Simulation summary

r2SCAN gives B2 Fe5(111) surface (space group Cmmm) (terminated by B over Fe) a surface energy of 2.5 J/m². r2SCAN gives Pt2 Rh1 Zn1 (space group Cmmm) (-3% biaxial strain in the (001) plane) a lowest optical phonon at the zone centre (negative if imaginary) of 73.23 cm⁻¹. r2SCAN+D3(BJ) predicts that In2 Nb1 O8 Ta1 (space group P2) has a lowest optical phonon at the zone centre (negative if imaginary) of 115.8 cm⁻¹, a mean electronic relative permittivity of 4.657 and a long-wavelength refractive index (mean over directions) of 2.158. SevenNet-l3i5 (machine-learned potential) gives Al4 Co2 Rh1 (space group R-3m) an energy of formation of -0.7 eV per atom. r2SCAN+rVV10 gives BiGaTe (space group Cm) an energy above hull of 85 meV/atom, a cohesive energy of 2.89 eV/atom, a density of 7.25 g/cm³ and a formation energy with spin-orbit coupling of -0.174 eV/atom. rev-vdW-DF2 gives Ge1 S1 Sn1 Te1 (space group Pm) a hole mass (harmonic mean over directions) of 0.233 m_e. r2SCAN gives Sc2Ir5InSi2 (space group P4/mbm) a reflectance (450 nm) of 45 %, a reflectance (550 nm) of 52 %, a reflectance (633 nm) of 56 % and a reflectance (650 nm) of 56 %. r2SCAN+U gives Co1 F4 Na2 (space group Pbam) a volume of 12 Å³ per atom. DD-RSH-CAM predicts that Mg on Na's site in NaYRuH6 (space group F-43m) has a transition level above valence band (+1/0) of 5.01 eV and a transition level below conduction band (+1/0) of 0.07 eV. r2SCAN+rVV10 predicts that Ag2 Br2 Cs1 F1 (space group P21/m) has a mean Bader basin volume (Cs) of 33.8 Å³, a mean Bader basin volume (Ag) of 19.9 Å³, a mean Bader basin volume (Br) of 31.6 Å³ and a mean Bader basin volume (F) of 13.6 Å³. r2SCAN+U gives Fe2 Mg1 Mn2 O16 P4 (space group P1) an energy above hull of 43 meV/atom and a density of 3.55 g/cm³. r2SCAN predicts that Na2BaP2O7 (space group R32) has an energy above hull of 95 meV/atom, a cohesive energy of 5.17 eV/atom and a density of 2.95 g/cm³. r2SCAN+rVV10 predicts that C6H12N2O5S (space group P-1) has an electrons per atom (filled shells, N 2p) of 3.7, a band centre from the valence band top (filled shells, N 2p) of -6.73 eV, an electrons per atom (filled shells, S 3p) of 1.2 and a band centre from the valence band top (filled shells, S 3p) of -5.59 eV. r2SCAN gives In6AsO12 (space group R-3) a vibrational free energy (50 K) of 60 meV/atom, a vibrational free energy (100 K) of 58 meV/atom, a vibrational free energy (200 K) of 48 meV/atom, a vibrational free energy (298 K) of 29 meV/atom, a vibrational free energy (600 K) of -65 meV/atom and a vibrational free energy (1000 K) of -245 meV/atom. r2SCAN gives Z phase (CrNbN) a highest phonon frequency of 630 cm-1, a mean phonon frequency of 335 cm-1, a Debye temperature of the mean phonon frequency of 643 K, a widest phonon gap of 170 cm-1, a zero point energy of 62.4 meV/atom and an isochoric specific heat at 298 K of 0.372 J/(g K). r2SCAN+rVV10 predicts that KAgSn2Cl6 (space group P1) has an electrons per atom (filled shells, K 3p) of 6.0, a band centre from the valence band top (filled shells, K 3p) of -12.74 eV, an electrons per atom (filled shells, Ag 4d) of 9.9, a band centre from the valence band top (filled shells, Ag 4d) of -1.91 eV, an electrons per atom (filled shells, Sn 5s) of 1.9 and a band centre from the valence band top (filled shells, Sn 5s) of -4.60 eV. r2SCAN predicts that NbVO5 (space group Pnma) has a volume of 16 Å³ per atom. r2SCAN gives Au2 Ge3 La1 (space group I4/mmm) an energy of formation of -0.5 eV per atom. HSE06 predicts that holes in rock-salt PrN (space group Fm-3m) has a Seebeck coefficient at 300 K (doping 1e+18 per cm³) of 541 μV/K, a Seebeck coefficient at 300 K (doping 1e+19 per cm³) of 347 μV/K, a Seebeck coefficient at 300 K (doping 1e+20 per cm³) of 180 μV/K and a Seebeck coefficient at 300 K (doping 1e+21 per cm³) of 74 μV/K. r2SCAN gives B6 Ru1 Tm2 (space group Pbam) a states at the Fermi level per eV per atom of its element (Tm 5d) of 0.19, a states at the Fermi level per eV per atom of its element (Ru 4d) of 0.15 and a states at the Fermi level per eV per atom of its element (B 2p) of 0.034. r2SCAN+rVV10 predicts that an I4/mmm MoSi2 (110)/C2/c BiO2 (111) junction (remark: this method failed a lab check: work of separation) has a work of separation of 4.06 J/m². r2SCAN gives Co1 Fe1 N2 (space group R3m) an elastic constant (C11) of 212 GPa, an elastic constant (C12) of 97.1 GPa, an elastic constant (C13) of 90.4 GPa, an elastic constant (C33) of 234 GPa, an elastic constant (C44) of 42.6 GPa and an elastic constant (C14) of -18.7 GPa. r2SCAN with HSE06 band edges predicts that the point defect F_{O} in La2 O7 Zr2 (space group C2/m) (site 2c at 0 0 0.5, in the growth that favours it most) (remark: further charges may be stable) has a formation energy with Fermi level in mid gap of -0.92 eV. In the lab, Co (Fm-3m) shows a saturation moment per atom of 1.7 μB (fcc, approximate value). r2SCAN predicts that Co (space group Fm-3m) has a net moment of 1.8 μB per atom. r2SCAN+U gives TlBa2PuO6 (space group C2/m) an electrons per atom (filled shells, Tl 6s) of 1.7, a band centre from the valence band top (filled shells, Tl 6s) of -3.57 eV, an electrons per atom (filled shells, Tl 6p) of 0.7, a band centre from the valence band top (filled shells, Tl 6p) of -3.15 eV, an electrons per atom (filled shells, Ba 5p) of 5.9 and a band centre from the valence band top (filled shells, Ba 5p) of -11.58 eV. HSE06 with spin–orbit coupling predicts that La3Si3Cl2 (space group C2/m) has a undoped Seebeck coefficient (best conducting, 300 K) of -11 μV/K, a undoped Seebeck coefficient (best conducting, 600 K) of -21 μV/K, a undoped Seebeck coefficient (best conducting, 900 K) of -30 μV/K, a undoped Seebeck coefficient (second, 300 K) of 31 μV/K, a undoped Seebeck coefficient (second, 600 K) of 27 μV/K and a undoped Seebeck coefficient (second, 900 K) of 8 μV/K. r2SCAN+rVV10 with HSE06 band edges gives a Cmcm NbB (010)/P31c Ge3N4 (10-10) Schottky contact (remark: this method failed a lab check: a barrier's change between two metals on one substrate) an electron barrier of 1.14 eV and a hole barrier of 2.68 eV. r2SCAN predicts that Al1 Au1 Se2 (space group I-42d) (on the lattice of AgAlSe2) has a theoretical band gap of 0.6 eV. r2SCAN shifted to the HSE06 gap predicts that Am1 La1 O6 Ra2 (space group I4/m) has a refractive index at 589 nm (across c) of 2.14 and a refractive index at 589 nm (along c) of 2.17. r2SCAN gives CoRh3As4 (space group Pm) a density of states within about 0.4 eV of the Fermi level of 0.473 states/eV per atom, a highest zone-centre vibration of the computed cell of 286.7 cm⁻¹ and an energy of mixing from RhAs and CoAs in the Pnma structure of 17.08 meV/atom. r2SCAN+SOC predicts that Cu7 Pd2(11-20) surface (space group P-31m) (4.5 Å film) (remark: doubtful) has a density of states within about 0.2 eV of the Fermi level of 0.275 states/eV per atom. r2SCAN predicts that K3IF8 (space group I4/mmm) has an electron density of states mass of 4.9 m_e, an effective density of conduction states at 300 K of 2.7e+20 per cm³, a distance to the next conduction band of 0.05 eV, a hole mass of 10 m_e, a hole density of states mass of 14 m_e and an effective density of valence states at 300 K of 1.3e+21 per cm³.